First-principles data

When orthorhombic Nb2Rh5Ga (space group Pbam, No. 55) is calculated with r2SCAN meta-GGA, the absorption of a small sphere in water (400 to 700 nm) is 6.0 μm²/μm³ and the absorption of a small sphere in water (700 to 1350 nm) is 2.5 μm²/μm³.

When Sr3Cu2Ga4 (space group C2/m) is calculated with r2SCAN meta-GGA, the absorption of a small sphere in water (400 to 700 nm) is 23 μm²/μm³ and the absorption of a small sphere in water (700 to 1350 nm) is 5.6 μm²/μm³.

We ran r2SCAN meta-GGA on HfTiSi2 (space group P21/m) and found that its absorption of a small sphere in water (400 to 700 nm) is 14 μm²/μm³ and its absorption of a small sphere in water (700 to 1350 nm) is 5.1 μm²/μm³.

When VW2Mo5 (space group I4/mmm) is calculated with r2SCAN meta-GGA, the absorption of a small sphere in water (400 to 700 nm) is 9.9 μm²/μm³ and the absorption of a small sphere in water (700 to 1350 nm) is 4.1 μm²/μm³.

We ran r2SCAN meta-GGA on CaCu4In (space group F-43m) and found that its absorption of a small sphere in water (400 to 700 nm) is 15 μm²/μm³ and its absorption of a small sphere in water (700 to 1350 nm) is 6.0 μm²/μm³.

We ran r2SCAN meta-GGA on cubic Sc6Sn2C (space group Fm-3m, No. 225) and found that its absorption of a small sphere in water (400 to 700 nm) is 14 μm²/μm³ and its absorption of a small sphere in water (700 to 1350 nm) is 8.0 μm²/μm³.

We ran r²SCAN+U on trigonal Sr3Fe2SnO9 (space group P-3m1, No. 164) and found that its absorption of a small sphere in water (400 to 700 nm) is 14 μm²/μm³ and its absorption of a small sphere in water (700 to 1350 nm) is 13 μm²/μm³.

We ran r2SCAN meta-GGA on tetragonal LaAu4Ge2 (space group P42/mnm, No. 136) and found that its absorption of a small sphere in water (400 to 700 nm) is 16 μm²/μm³ and its absorption of a small sphere in water (700 to 1350 nm) is 4.8 μm²/μm³.

We ran r2SCAN meta-GGA on tetragonal BaCaRhIn2 (space group P4/mmm, No. 123) and found that its absorption of a small sphere in water (400 to 700 nm) is 19 μm²/μm³ and its absorption of a small sphere in water (700 to 1350 nm) is 7.9 μm²/μm³.

We ran r2SCAN meta-GGA on ScHf2Ti3N6 (space group C2/m) and found that its absorption of a small sphere in water (400 to 700 nm) is 46 μm²/μm³ and its absorption of a small sphere in water (700 to 1350 nm) is 2.6 μm²/μm³.

We ran r2SCAN meta-GGA on orthorhombic Ir2CuZn8 (space group Immm, No. 71) and found that its absorption of a small sphere in water (400 to 700 nm) is 17 μm²/μm³ and its absorption of a small sphere in water (700 to 1350 nm) is 4.9 μm²/μm³.

When NiCu (space group R-3m) is calculated with r2SCAN meta-GGA, the absorption of a small sphere in water (400 to 700 nm) is 17 μm²/μm³ and the absorption of a small sphere in water (700 to 1350 nm) is 3.3 μm²/μm³.

When hexagonal SrPd3AgAu (space group P-6m2, No. 187) is calculated with r2SCAN meta-GGA, the absorption of a small sphere in water (400 to 700 nm) is 19 μm²/μm³ and the absorption of a small sphere in water (700 to 1350 nm) is 4.9 μm²/μm³.

When Pd2Au3Zn4 (space group C2/m) is calculated with r2SCAN meta-GGA, the absorption of a small sphere in water (400 to 700 nm) is 29 μm²/μm³ and the absorption of a small sphere in water (700 to 1350 nm) is 3.0 μm²/μm³.

When tetragonal Ba2Pd3In4Sn (space group P-4m2, No. 115) is calculated with r2SCAN meta-GGA, the absorption of a small sphere in water (400 to 700 nm) is 26 μm²/μm³ and the absorption of a small sphere in water (700 to 1350 nm) is 5.2 μm²/μm³.

When tetragonal Hf3CuZn2 (space group P4/mmm, No. 123) is calculated with r2SCAN meta-GGA, the absorption of a small sphere in water (400 to 700 nm) is 15 μm²/μm³ and the absorption of a small sphere in water (700 to 1350 nm) is 4.8 μm²/μm³.

We ran r2SCAN meta-GGA on orthorhombic SrCuAs2 (space group Cmcm, No. 63) and found that its absorption of a small sphere in water (400 to 700 nm) is 22 μm²/μm³ and its absorption of a small sphere in water (700 to 1350 nm) is 5.8 μm²/μm³.

We ran r2SCAN meta-GGA on rhombohedral BaRh6Ga12 (space group R-3m, No. 166) and found that its absorption of a small sphere in water (400 to 700 nm) is 16 μm²/μm³ and its absorption of a small sphere in water (700 to 1350 nm) is 5.9 μm²/μm³.

When orthorhombic Sr3Ag2Sb3 (space group Cmcm, No. 63) is calculated with r²SCAN+rVV10, the absorption of a small sphere in water (400 to 700 nm) is 10 μm²/μm³ and the absorption of a small sphere in water (700 to 1350 nm) is 4.6 μm²/μm³.

We ran r2SCAN meta-GGA on ScHf3 (space group Pmmn) and found that its absorption of a small sphere in water (400 to 700 nm) is 12 μm²/μm³ and its absorption of a small sphere in water (700 to 1350 nm) is 5.4 μm²/μm³.

We ran r2SCAN meta-GGA on ScW5Mo6 (space group Immm) and found that its absorption of a small sphere in water (400 to 700 nm) is 11 μm²/μm³ and its absorption of a small sphere in water (700 to 1350 nm) is 4.0 μm²/μm³.

We ran r2SCAN meta-GGA on orthorhombic Na3AgGe (space group Cmcm, No. 63) and found that its absorption of a small sphere in water (400 to 700 nm) is 15 μm²/μm³ and its absorption of a small sphere in water (700 to 1350 nm) is 2.8 μm²/μm³.

We ran r2SCAN meta-GGA on cubic BaFeAl3 (space group Pm-3m, No. 221) and found that its absorption of a small sphere in water (400 to 700 nm) is 11 μm²/μm³ and its absorption of a small sphere in water (700 to 1350 nm) is 4.0 μm²/μm³.

When tetragonal LaScMgGe2 (space group I-4m2, No. 119) is calculated with r2SCAN meta-GGA, the absorption of a small sphere in water (400 to 700 nm) is 15 μm²/μm³ and the absorption of a small sphere in water (700 to 1350 nm) is 4.5 μm²/μm³.

We ran r2SCAN meta-GGA on tetragonal Ba2Cu4SnGe3 (space group P-4m2, No. 115) and found that its absorption of a small sphere in water (400 to 700 nm) is 22 μm²/μm³ and its absorption of a small sphere in water (700 to 1350 nm) is 7.3 μm²/μm³.

We ran r2SCAN meta-GGA on LaIrPdSn2 (space group P4/nmm) and found that its absorption of a small sphere in water (400 to 700 nm) is 23 μm²/μm³ and its absorption of a small sphere in water (700 to 1350 nm) is 7.0 μm²/μm³.

When rhombohedral Ba3Pt7B2 (space group R-3m, No. 166) is calculated with r2SCAN meta-GGA, the absorption of a small sphere in water (400 to 700 nm) is 18 μm²/μm³ and the absorption of a small sphere in water (700 to 1350 nm) is 5.5 μm²/μm³.

When hexagonal BaPt2In9 (space group P6/mmm, No. 191) is calculated with r2SCAN meta-GGA, the absorption of a small sphere in water (400 to 700 nm) is 13 μm²/μm³ and the absorption of a small sphere in water (700 to 1350 nm) is 2.9 μm²/μm³.

We ran r2SCAN meta-GGA on Sc5MgPd4 (space group P4/mmm) and found that its absorption of a small sphere in water (400 to 700 nm) is 31 μm²/μm³ and its absorption of a small sphere in water (700 to 1350 nm) is 7.4 μm²/μm³.

When orthorhombic Mg4AuIn (space group Pmmm, No. 47) is calculated with r2SCAN meta-GGA, the absorption of a small sphere in water (400 to 700 nm) is 12 μm²/μm³ and the absorption of a small sphere in water (700 to 1350 nm) is 5.0 μm²/μm³.

We ran r2SCAN meta-GGA on trigonal TaNbGaC (space group P-3m1, No. 164) and found that its absorption of a small sphere in water (400 to 700 nm) is 11 μm²/μm³ and its absorption of a small sphere in water (700 to 1350 nm) is 5.8 μm²/μm³.

We ran r2SCAN meta-GGA on tetragonal CuAmOTe (space group P4/nmm, No. 129) and found that its absorption of a small sphere in water (400 to 700 nm) is 3.0 μm²/μm³ and its absorption of a small sphere in water (700 to 1350 nm) is 9.3 μm²/μm³.